First-principles data

We ran SOGGA on the La2RhAs2 (11-20) surface in #194 (8.5 Å thick layer) and found that its workfunction is 3.56 eV.

We ran r²SCAN on the Zr5N2 (11-1) surface in #15 and found that its workfunction is 3.19 eV.